DFT results

According to PBEsol against the same structure relaxed again, NaNbO₃ (Fd3̄m, #227) (compare: structure) has an energy in PBEsol above the lower structure in its try's report of 107 meV per atom.